## RhPdB (space group C2/m)
r²SCAN results
energy above the hull (EAH): 101 meV atom⁻¹
cohesion energy: 5.50 eV/atom
N(E$_{F}$): 0.45 per eV per atom
unrenormalized Sommerfeld coefficient γ$_{0}$: 3.18 mJ/(mol K²)
crystal density: 10.4 g/cm^3

## Sr$_{6}$Ga$_{5}$ (space group Immm, no. 71)
r²SCAN results
energy above the hull (EAH): 110 meV atom⁻¹
cohesion energy: 2.63 eV/atom
N(E$_{F}$): 0.41 per eV per atom
unrenormalized Sommerfeld coefficient γ$_{0}$: 10.8 mJ/(mol K²)
crystal density: 4.12 g/cm^3

## NiAs-type CoSe (space group P6$_{3}$/mmc, no. 194)
r²SCAN results
constant-volume heat capacity at 50 K: 15.0 J/(mol K)
constant-volume heat capacity at 100 K: 34.0 J/(mol K)
constant-volume heat capacity at 200 K: 45.0 J/(mol K)
constant-volume heat capacity at 298 K: 47.6 J/(mol K)
constant-volume heat capacity at 600 K: 49.2 J/(mol K)
constant-volume heat capacity at 1000 K: 49.6 J/(mol K)

## a-Si$_{0.5}$Bi$_{0.39}$Hf$_{0.11}$O$_{x}$
r2SCAN+rVV10 results
remark: a learned potential made the glass
S$_{vib}$(300 K): 2.45 k_B per atom
vibrational zero-point energy: 80.1 meV atom⁻¹

## NbVS2Se2 (space group P-3m1)
PBEsol+DMFT results
electronic specific heat coefficient: 16.896 mJ/(mol K²)

## Ba$_{3}$LaAg$_{4}$ (space group P4/mmm, no. 123)
r²SCAN results
energy above the hull (EAH): 35 meV atom⁻¹
cohesion energy: 2.92 eV/atom
N(E$_{F}$): 0.96 per eV per atom
unrenormalized Sommerfeld coefficient γ$_{0}$: 18.00 mJ/(mol K²)
crystal density: 6.32 g/cm^3

## CaHfTaIr2 (space group I-4m2)
r²SCAN results
energy above the hull (EAH): 10 meV atom⁻¹
cohesion energy: 6.85 eV/atom
N(E$_{F}$): 0.56 per eV per atom
unrenormalized Sommerfeld coefficient γ$_{0}$: 6.65 mJ/(mol K²)
crystal density: 12.29 g/cm^3
formation energy per atom including spin-orbit coupling: -0.728 eV/atom

## orthorhombic FeSi$_{2}$
r²SCAN results
constant-volume heat capacity at 50 K: 2.4 J/(mol K)
constant-volume heat capacity at 100 K: 17.7 J/(mol K)
constant-volume heat capacity at 200 K: 46.8 J/(mol K)
constant-volume heat capacity at 298 K: 59.7 J/(mol K)
constant-volume heat capacity at 600 K: 70.5 J/(mol K)
constant-volume heat capacity at 1000 K: 73.2 J/(mol K)
measured: heat capacity = 64.2 J/(mol K) (298 K)

## CsSc$_{5}$S$_{8}$ (space group C2/m, no. 12)
r²SCAN results
constant-volume heat capacity at 50 K: 67 J/(mol K)
constant-volume heat capacity at 100 K: 174 J/(mol K)
constant-volume heat capacity at 200 K: 281 J/(mol K)
constant-volume heat capacity at 298 K: 315 J/(mol K)
constant-volume heat capacity at 600 K: 340 J/(mol K)
constant-volume heat capacity at 1000 K: 346 J/(mol K)

## La$_{6}$Rh$_{3}$Zn (space group P2$_{1}$/m, no. 11)
r²SCAN results
energy above the hull (EAH): 41 meV atom⁻¹
cohesion energy: 4.70 eV/atom
N(E$_{F}$): 0.80 per eV per atom
unrenormalized Sommerfeld coefficient γ$_{0}$: 18.8 mJ/(mol K²)
crystal density: 6.72 g/cm^3

## La$_{2}$Ni$_{2}$GaAs (space group P$\bar{6}$m2, no. 187)
PBEsol+DMFT results
electronic specific heat coefficient: 13.116 mJ/(mol K²)

## MgPd4Zn2Sn (space group P4/mmm)
r²SCAN results
energy above the hull (EAH): 59 meV atom⁻¹
cohesion energy: 3.61 eV/atom
N(E$_{F}$): 0.34 per eV per atom
unrenormalized Sommerfeld coefficient γ$_{0}$: 6.32 mJ/(mol K²)
crystal density: 9.46 g/cm^3
formation energy per atom including spin-orbit coupling: -0.567 eV/atom

## Cu$_{3}$Bi (space group Pm$\bar{3}$m, no. 221)
r²SCAN results
energy above the hull (EAH): 296 meV atom⁻¹
cohesion energy: 3.20 eV/atom
N(E$_{F}$): 0.28 per eV per atom
unrenormalized Sommerfeld coefficient γ$_{0}$: 2.68 mJ/(mol K²)
crystal density: 10.62 g/cm^3
formation energy per atom including spin-orbit coupling: 0.336 eV/atom

## a-Zr–Ta–B–N (50 at.% Zr, 10 at.% Ta, 5 at.% B and 35 at.% N)
r²SCAN results
remark: a learned potential made the glass; some cells are partly ordered
N(E$_{F}$): 0.44 per eV per atom
band-structure Sommerfeld coefficient γ$_{band}$: 1.2 ×10⁻⁴ k_B/K per atom

## NaBa$_{3}$NbO$_{6}$ (space group R$\bar{3}$c, no. 167)
r²SCAN results
50 K vibrational entropy: 26 J/(mol K)
100 K vibrational entropy: 89 J/(mol K)
200 K vibrational entropy: 205 J/(mol K)
298 K vibrational entropy: 293 J/(mol K)
600 K vibrational entropy: 468 J/(mol K)
1000 K vibrational entropy: 604 J/(mol K)

## SnGeSi$_{6}$ (space group P$\bar{4}$2m, no. 111)
GGA-PBEsol results
lowest ω$_{opt}$(Γ) (< 0 if imaginary): 77.98 cm-1
direction-averaged CLTE at 300 K: 2.702 10⁻⁶/K
thermodynamic Grüneisen parameter γ$_{th}$ at 300 K: 0.411
constant-pressure heat capacity at 300 K: 168.72 J/(mol K)
S(298.15 K): 194.96 J/(mol K)

## ScGa$_{2}$RhO$_{6}$ (space group P$\bar{3}$m1, no. 164)
r2SCAN, harmonic results
ratio of the frequencies just above and just below the lowest phonon gap in r2SCAN (1 for a gapless spectrum): 1
zero-point energy (r2SCAN): 72.8 meV atom⁻¹
r²SCAN-calculated S$_{vib}$ at 298 K: 163 J/(mol K)

## LaPd2Au (space group P4/mmm)
r²SCAN results
energy above the hull (EAH): 76 meV atom⁻¹
cohesion energy: 4.63 eV/atom
N(E$_{F}$): 0.23 per eV per atom
unrenormalized Sommerfeld coefficient γ$_{0}$: 2.16 mJ/(mol K²)
crystal density: 11.66 g/cm^3
formation energy per atom including spin-orbit coupling: -0.743 eV/atom

## Ni$_{2}$CuSn (space group P4/mmm, no. 123)
PBEsol+DMFT results
electronic specific heat coefficient: 7.056 mJ/(mol K²)

## Cu2Al3 with Pt on 2 of 8 Cu sites and Ga on 1 of 12 Al sites
r²SCAN results
volume change relative to the constituent elements: 2.01 %
ΔH$_{f}$: -0.415 eV/atom
decomposition energy (compound minus competing phases): 0.022 eV/atom

## Mg$_{2}$CoIr$_{5}$B$_{2}$ (space group P4/mbm, no. 127)
r²SCAN results
energy above the hull (EAH): 0.0 meV atom⁻¹
cohesion energy: 6.05 eV/atom
N(E$_{F}$): 0.35 per eV per atom
unrenormalized Sommerfeld coefficient γ$_{0}$: 8.1 mJ/(mol K²)
crystal density: 14.16 g/cm^3
formation energy per atom including spin-orbit coupling: -0.415 eV/atom

## SrMgIn$_{2}$Ga$_{2}$ (space group P$\bar{3}$m1, no. 164)
r²SCAN results
energy above the hull (EAH): 88 meV atom⁻¹
cohesion energy: 2.65 eV/atom
N(E$_{F}$): 0.43 per eV per atom
unrenormalized Sommerfeld coefficient γ$_{0}$: 6.06 mJ/(mol K²)
crystal density: 5.46 g/cm^3

## TiCrMo (space group Imma, no. 74)
PBEsol+DMFT results
electronic specific heat coefficient: 4.896 mJ/(mol K²)

## YMn3Ga9 (space group C2/m), +3% uniaxial strain along [001]
PBEsol+DMFT results
electronic specific heat coefficient: 60.48 mJ/(mol K²)